Computed values

formula & symmetry & functional & result \\
\hline
Fe1 Ir4 V5 & P4/mmm & r²SCAN & lightness in the CIE L*a*b* color space 81; a* value 0.00; b* value -3; CIELAB chroma C* 3 \\
Co2 I1 Tb2 & P6_3/mmc & r²SCAN & lightness in the CIE L*a*b* color space 72; a* value -2; b* value 2; CIELAB chroma C* 3 \\
Al3 Sc1 & P6_3/mmc & r²SCAN & lightness in the CIE L*a*b* color space 81; a* value 1; b* value -1; CIELAB chroma C* 1 \\
Co3 Ga2 Ge1 & Cmmm & r²SCAN & lightness in the CIE L*a*b* color space 73; b* value -1; CIELAB chroma C* 1 \\